silicon ditelluride (SiTe2) (space group Pa-3)
functional: r2SCAN meta-GGA
length of lattice vector a: 6.797 angstrom
mass density: 5.993 g/cm3
mean NN distance: 2.790 angstrom
mean interatomic distance between silicon and its 6 nearest neighbouring atoms: 2.790 angstrom
measured: SiTe2 (CdI2 type, P-3m1): density = 4.39 g/cm³ (pycnometry)